Calculated properties

compound; symmetry; method; volume of the unit cell (hexagonal axes, 24 atoms) [Å³]
In2Al2PAs3; R3m; vdW-DF-C09; 607.9